Q: What does phonons alone in PBEsol, at 300 K give for monoclinic B4 Ni1 V4 (C2/m, #12)?
A: The electron λ_mfp(300 K) is 6.0 nm.